AlB5N6 (No. 38) was studied in PBE+D3, where its unit cell volume equals 241.9 Å³ and its number of formula units Z equals 2. Within PBEsol, Ag2CaGeS2Se2 (No. 42) is found to have a cell volume (32 atoms) of 778.9 Å³. Within PET-MAD-S 1.6+D3(BJ) (machine-learned potential), In2SeTe (No. 160) is found to have a volume of the unit cell (hexagonal axes) of 386.5 Å³ and a number of formula units Z of 3. Within r²SCAN, Be2Mg2S3Te (No. 47) is found to have a unit cell volume of 137.8 Å³ and a number of formula units Z of 1. Within r²SCAN, Rh2S3 (No. 167) is found to have a unit cell volume (hexagonal axes, 30 atoms) of 493.3 Å³. Ta3Ru3Ge2Si (P-6) was studied in PBEsol, where its unit cell volume (Z = 1) equals 134.4 Å³. ordered AlP0.25As0.25Sb0.5 (No. 156) was studied in r2SCAN+D3(BJ)-ATM, where its conventional cell volume (8 atoms) equals 201.0 Å³. Within LDA, Ba4SrZn5 (No. 123) is found to have a unit cell volume of 291.0 Å³ and a number of formula units Z of 1.